formula & symmetry & method & remark & result \\
\hline
W2Ni2Pb4O13 & Imm2, #44 & PBE+U & another spin order may be lower & total magnetic moment 5.2 μB/formula unit \\
Bi2IrTe5 & P-3 & r²SCAN+rVV10 & - & net magnetic moment 0.00 μB/formula unit \\